First-principles data

## Cs2Li2SeS (space group Pmma)
HSEsol results
unit cell volume (12 atoms): 318.5 Å³
volume per atom: 26.54 Å³